Crystal; Symmetry; Theory; Spin polarization of the current (negative for minority spin) [%]; Smallest unscreened plasma frequency for any polarisation direction [eV]; Largest principal value of the plasma frequency tensor [eV]; Resistivity × mean free path (ρλ) [10⁻¹⁶ Ω m²]; (ρλ)_min (best transport axis) [10⁻¹⁶ Ω m²]; Resistivity times electron mean free path along the axis where the product is largest [10⁻¹⁶ Ω m²]
intermetallic ZrBe2; P6/mmm, hexagonal; r2SCAN meta-GGA; 0.00; 4.42; 5.90; 9.7; 6.8; 12.4